First-principles data

HSE06 gives tetragonal beta-bismuth oxide a conventional cell volume (20 atoms) of 354.4 Å³.
PET-OMat-S (machine-learned potential) gives orthorhombic CoAsS (cobalt sulfarsenide) [No. 31] a cell volume V (6 atoms) of 89.72 Å³.